Y5AlTe4 (space group C2/m), (31-2) surface | DFT (r2SCAN) (remark: on (31−2), N next to Y, H to Al and Y) | activation barrier Ea for NH3(ads) dissociation calculated with the r2SCAN functional 0.94 eV | TS energy for NH3 bond scission calculated with the r2SCAN meta-GGA -0.13 eV | dissociative chemisorption energy of NH3 with fragments on neighbouring sites at the r²SCAN level -1.30 eV